First-principles data

zincblende germanium carbide in F-43m; GGA-PBEsol; volume of the unit cell (Z = 4): 95.14 Å³